{"compound": "BIBO (BiB3O6)", "observed": "refractive index = 1.784 (single crystal, at 1064 nm, middle principal value, 298 K)", "method": "r2SCAN with independent particles and HSE06's gap, at long wavelengths", "long-wave birefringence by independent particles": 0.112, "long-wave refractive index by independent particles": 1.77}
{"compound": "In2GaGeS3", "space_group": "P-3m1", "method": "r2SCAN with independent particles and HSE06's gap, at long wavelengths", "long-wave birefringence by independent particles": 0.139, "long-wave refractive index by independent particles": 2.75}